Calculated properties

We ran r2SCAN shifted to the HSE06 gap on tetragonal SrCa2Ti2O7 in I4/mmm and found that its static refractive index n(0) is 2.12, its electronic part of the relative permittivity (ε_el) is 4.49, its real refractive index (589 nm) is 2.19, its zero-frequency electronic birefringence Δn(0) is 0.040, its birefringence at 589 nm is 0.045 and its Abbe value is 22. We ran r2SCAN+rVV10 shifted to the HSE06 gap on monoclinic In2ZrF6 in C2/m and found that its static refractive index n(0) is 1.88, its electronic part of the relative permittivity (ε_el) is 3.52, its real refractive index (589 nm) is 1.98, its zero-frequency electronic birefringence Δn(0) is 0.301, its birefringence at 589 nm is 0.435 and its Abbe value is 11. We ran r2SCAN shifted to the HSE06 gap on monoclinic Sr2PbZrO6 in P2_1/c and found that its static refractive index n(0) is 2.04, its electronic part of the relative permittivity (ε_el) is 4.18, its real refractive index (589 nm) is 2.10, its zero-frequency electronic birefringence Δn(0) is 0.010, its birefringence at 589 nm is 0.011 and its Abbe value is 25. We ran r2SCAN+rVV10 shifted to the HSE06 gap on monoclinic C5H8N4O3 in P2_1 and found that its static refractive index n(0) is 1.76, its electronic part of the relative permittivity (ε_el) is 3.09, its real refractive index (589 nm) is 1.81, its zero-frequency electronic birefringence Δn(0) is 0.453, its birefringence at 589 nm is 0.523 and its Abbe value is 18.